We ran r2SCAN+SOC on CaB2C2 (I4/mcm) (remark: The undoped crystal's own electrons and holes change the coefficient by 10 μV/K or more up to 10¹⁸ per cm³ at 600 K and up to 10¹⁹ at 900 K, and the second set's often at heavier doping and lower temperature too. Those values hang on the gap, and on giving electrons and holes the same relaxation time. r2SCAN usually makes a gap too narrow. HSE06 gives these bands a gap of 0.98 eV) and found that its a-axis electrical conductivity per relaxation time σ/τ of the undoped material at 600 K is 0.020 ×10¹⁸ per Ω m s, its a-axis electrical conductivity per relaxation time σ/τ of the undoped material at 900 K is 0.34 ×10¹⁸ per Ω m s, its intrinsic σ/τ along c at 600 K is 0.014 ×10¹⁸ per Ω m s and its intrinsic σ/τ along c at 900 K is 0.24 ×10¹⁸ per Ω m s.
When Ba$_{3}$MgRh$_{2}$O$_{9}$ (P6$_{3}$/mmc, hexagonal) is calculated with DFT (r2SCAN), the G-modulus is 55.4 GPa, the Young's modulus (Y) is 143 GPa, the Poisson's ratio ν is 0.30, the calculated density is 6.42 g/cc, the bulk modulus under hydrostatic loading is 117 GPa and the universal anisotropy index (5G_V/G$_{R}$ + K$_{V}$/K$_{R}$ − 6) is 0.27.
We ran DFT (r2SCAN) on Tl$_{2}$Pb$_{7}$ (P$\bar{3}$1m, trigonal) and found that its imaginary dielectric function ε$_{2}$ (interband only) at 3 eV is 13 and its imaginary dielectric function ε$_{2}$ (interband only) at 5 eV is 1.9.
When Rh$_{2}$Al$_{2}$Sn (P$\bar{3}$m1, trigonal) is calculated with hybrid DFT (HSE06), the lowest zone-center optical phonon frequency (negative if imaginary) is 125.3 1/cm.
Experimentally, WS2 (P63/mmc) has a cohesive energy of 5.78 eV per atom. When 2H-tungsten disulfide (P6$_{3}$/mmc, hexagonal) is calculated with r2SCAN+rVV10, the cohesive energy including spin-orbit coupling is 5.60 eV atom⁻¹.
When PtNi$_{2}$B (Cmcm, orthorhombic) is calculated with mBEEF, the DOS within ~0.4 eV of E$_{F}$ is 0.651 states/eV per atom.
When SrAc$_{2}$HfO$_{6}$ (R3, rhombohedral) is calculated with DFT (r2SCAN), the distance to the convex hull is 54 meV/atom, the E$_{coh}$ is 6.80 eV atom⁻¹, the calculated density is 8.24 g/cc and the SOC-corrected formation energy is -3.568 eV atom⁻¹.
When Sr$_{6}$CaMg$_{5}$ (Cmmm, orthorhombic) is calculated with DFT (r2SCAN), the nearest-neighbour Sr–Mg distance is 3.58 Å and the nearest-neighbour Sr–Ca distance is 3.79 Å.
When ThMn$_{4}$C$_{4}$ (I4/m, tetragonal) is calculated with DFT (r2SCAN), the calculated energy band gap is 0.00 eV.
We ran AM05 on BaAu$_{4}$As$_{2}$ (100) (C2/m, monoclinic) (12.0 Å slab) and found that its DOS within ~0.2 eV of E$_{F}$ is 0.193 states/eV per atom.
When Cs6K3GaSb4 (P63/mmc) is calculated with hybrid DFT (HSE06), the calculated minimum direct energy gap is 1.40 eV, the calculated band gap with SOC is 1.34 eV and the calculated spin-orbit-corrected direct band-gap energy is 1.34 eV.
When ZnTiN$_{2}$ (zinc titanium nitride) (P3m1, trigonal) is calculated with DFT (r2SCAN), the formation energy from the elements is -1.02 eV atom⁻¹.
When Y$_{2}$ScZn$_{6}$ (P6/mmm, hexagonal) is calculated with DFT (r2SCAN), the position of the reflectivity dip is 440 nm and the reflectance at the dip is 34 %.
We ran DFT-PBEsol on CdY$_{2}$ScC (P4/mmm, tetragonal) and found that its DOS within ~0.2 eV of E$_{F}$ is 0.823 states/eV per atom, its G$_{VRH}$ is 58.71 GPa, its VRH-averaged elastic modulus E is 143.0 GPa, its stiffness matrix element C11 is 171.1 GPa, its stiffness matrix element C12 is 30.17 GPa and its stiffness matrix element C13 is 43.64 GPa.
When A-site-ordered perovskite calcium copper ruthenate (411) is calculated with DFT (r2SCAN), the surface energy γ is 1.57 J/m².
We ran HSE06+SOC on holes in Sn(PO4)F (Pnma) and found that its thermoelectric power at 900 K and a carrier density of 1e+18 cm⁻³ is 822 μV/K, its thermoelectric power at 900 K and a carrier density of 1e+19 cm⁻³ is 624 μV/K, its thermoelectric power at 900 K and a carrier density of 1e+20 cm⁻³ is 426 μV/K and its thermoelectric power at 900 K and a carrier density of 1e+21 cm⁻³ is 225 μV/K.
When a Be-on-In substitution neighboring a missing In atom (Be$_{\mathrm{In}}$–V$_{\mathrm{In}}$) in InP (indium phosphide) is calculated with DFT (r2SCAN) (remark: Be_In–v_In can rearrange into a lower defect), the metastable (2-/-) charge transition level above the VBM is 0.58 eV and the metastable (3-/2-) charge transition level above the VBM is 0.66 eV.
We ran hybrid DFT (HSE06) on a Ge-on-Al substitution (Ge$_{\mathrm{Al}}$) in AlB$_{2}$P$_{3}$ (Pmm2, orthorhombic) (1 in every 8 substituted) and found that its calculated max. energy gap near E$_{F}$ is 0.783 eV and its calculated energy gap between occupied and unoccupied states is 0.000 eV.
When BaTe (barium telluride) (P6$_{3}$/mmc, hexagonal) is calculated with DFT-PBEsol, the stiffness matrix element C33 is 69.96 GPa, the stiffness matrix element C44 is 20.95 GPa, the isotropic Poisson ratio (VRH) is 0.279, the longitudinal acoustic velocity (polycrystalline average) is 3.143 km/s, the aggregate shear-wave velocity V$_{S}$ is 1.741 km/s and the Debye characteristic temperature from elastic data is 166.8 K.
We ran r2SCAN+U on RbTl$_{2}$V$_{3}$F$_{12}$ (R$\bar{3}$m, rhombohedral) and found that its average Bader charge of Rb is 0.91 e, its average Bader charge of Tl is 0.90 e, its average Bader charge of V is 2.13 e and its average Bader charge of F is -0.76 e.
When Nb$_{4}$AuC$_{2}$Se (P$\bar{6}$m2, hexagonal) is calculated with DFT (r2SCAN) (remark: metallic, and in good metals electrons carry most of the heat), the B/G is 2.18, the longitudinal sound velocity is 5.64 km/s, the v$_{t}$ is 3.01 km/s, the average elastic wave velocity v$_{m}$ is 3.36 km/s, the Debye temperature is 407 K and the κ$_{min}$ is 1.1 W/(m K).
When elpasolite cesium sodium lanthanum bromide (Fm$\bar{3}$m, cubic) is calculated with r2SCAN+rVV10, the average Bader charge of Cs is 0.88 e, the average Bader charge of Na is 0.87 e, the average Bader charge of La is 1.99 e and the average Bader charge of Br is -0.77 e.
We ran r2SCAN+rVV10 on C$_{6}$H$_{13}$Cl$_{2}$NO$_{2}$PtS (P$\bar{1}$, triclinic) and found that its distance to the convex hull is 299 meV/atom, its E$_{coh}$ is 4.07 eV atom⁻¹, its calculated density is 2.57 g/cc and its SOC-corrected formation energy is -0.263 eV atom⁻¹.
We ran DFT (r2SCAN) on UOsGa$_{5}$ (P4/mmm, tetragonal) and found that its formation energy from the elements is -0.37 eV atom⁻¹.
When electrons in tetragonal YOF (P4/nmm) is calculated with r2SCAN+SOC, the thermoelectric power at 600 K and a carrier density of 1e+18 cm⁻³ is -728 μV/K, the thermoelectric power at 600 K and a carrier density of 1e+19 cm⁻³ is -531 μV/K, the thermoelectric power at 600 K and a carrier density of 1e+20 cm⁻³ is -340 μV/K and the thermoelectric power at 600 K and a carrier density of 1e+21 cm⁻³ is -180 μV/K.
We ran DFT (r2SCAN) on Ti$_{4}$RhGa$_{3}$ (P4/mmm, tetragonal) and found that its 3d orbital population per Ti atom (occupied states) is 2.9, its occupied Ti 3d band center relative to the Fermi level is -1.90 eV, its 4d orbital population per Rh atom (occupied states) is 8.3, its occupied Rh 4d band center relative to the Fermi level is -3.32 eV, its 4s orbital population per Ga atom (occupied states) is 1.2 and its occupied Ga 4s band center relative to the Fermi level is -7.21 eV.
When CuGePS (Pca2$_{1}$, orthorhombic) is calculated with hybrid DFT (HSE06), the calculated minimum direct energy gap is 1.57 eV.
When Rb$_{3}$AcSb$_{2}$O$_{6}$ (P$\bar{3}$m1, trigonal) is calculated with DFT (r2SCAN), the conduction-band effective mass is 0.99 m0.
When Na3CuCl6 (R-3m) is calculated with r2SCAN+rVV10, the m$_{e}$* (∥ ab) is 0.94 m0 and the electron effective mass m$_{e}$* along the c direction is 0.84 m0.
We ran DFT-PBEsol on LaSc$_{2}$In$_{3}$N$_{6}$ (P3m1, trigonal) and found that its conduction-band effective mass is 0.59 m0.
When Na5EuTaP4 (Cc) is calculated with DFT (r2SCAN), the electron DOS mass m$_{de}$ is 0.57 m0, the conduction-band effective DOS at 300 K is 1.1e+19 cm⁻³, the ΔE to next CB (same spin) is 0.62 eV, the absolute energy difference between the majority- and minority-spin conduction band edges is 0.26 eV, the hole DOS effective mass is 18 m0 and the valence-band effective DOS at 300 K is 1.9e+21 cm⁻³.
We ran hybrid DFT (HSE06) on InAl$_{3}$AsSb$_{3}$ (R3m, rhombohedral) and found that its calculated energy band gap is 0.44 eV.